Computed values

Crystal & Space group & System & Theory & Wavenumber of the lowest-lying optical phonon at the Brillouin zone centre (negative if imaginary) [cm-1] \\
\hline
NbRu$_{5}$CuAl$_{5}$ & I$\bar{4}$m2, tetragonal & - & DFT (PBEsol) & 112.9 \\
Cd4SnSe5 & I4/mmm & +2% uniaxial strain along [110], other dimensions held & PET-MAD-S 1.6 (machine-learned potential) & 29.57 \\